crystal & symmetry & system & method & isomer shift against a source in SmPd3 (Gd) [mm/s] & quadrupole coupling (Gd) [mm/s] & field gradient Vzz (Gd) [×10²¹ V/m²] & field gradient's asymmetry (Gd) \\
\hline
SnPt2Gd & P63/mmc & 155Gd Mössbauer spectroscopy & r2SCAN meta-GGA & 0.38 & -3.41 & -7.76 & 0.00 \\
Gd2C3 & I-43d & 155Gd Mössbauer spectrum & r2SCAN meta-GGA & 0.55 & -5.21 & -11.8 & 0.00 \\